First-principles data

Formula  Space group  Case  Functional  net magnetic moment μ [μB per atom]
CsCuCrTe2Se  P21/m  -  r2SCAN+rVV10  0.5
La2NiRuO6  P21/c  -  r2SCAN+U  0.0
cobalt niobium oxide CoNb2O6  No. 60  -  r2SCAN+U  0.3
rubidium lead plutonium bromide RbPb2PuBr8  No. 10  -  r2SCAN+rVV10  0.4
PbSiTeO6  No. 149  -  DFT-HSE06  0.0
Fe2ScSiC  No. 63  -  DFT-r2SCAN  0.0
silver ruthenium bromide Ag2RuBr6  No. 148  free-standing 2D crystal, 2 layers thick  DFT (LDA)  0.2
Hf2MnCo3 intermetallic  No. 166  (0001) in-plane biaxial strain of -1.5%, no out-of-plane cell relaxation  DFT-PBEsol  0.4
cesium plutonium fluoride CsPu2F7  No. 65  -  DFT-r2SCAN  0.0
TiMnRuIr intermetallic  No. 216  -  DFT-r2SCAN  0.0